formula	symmetry	functional	phonon-limited resistivity at 300 K [μΩ cm]
Hf-W compound HfW	P4/nmm, #129	r2SCAN	52.8
Pt-In compound Pt₃In₇	Im-3m, #229	PBEsol+SOC	16.0